DFT results

r2SCAN shifted to the HSE06 gap predicts that trigonal RbK2YbV2O8 [P-3m1, #164] has an onset of direct absorption at 1 per μm of 4.85 eV, a calculated onset above band gap of 0.04 eV, an onset of direct absorption at 10 per μm of 5.22 eV, a direct absorption at 589 nm of 0.00 per μm and an efficiency of an ideal solar cell 0.5 μm thick by direct absorption of 0.0 %.

r2SCAN predicts that rhombohedral Ti2CAs [R3m, #160] has an interband ε2 (3 eV) of 16 and an interband ε2 (5 eV) of 13.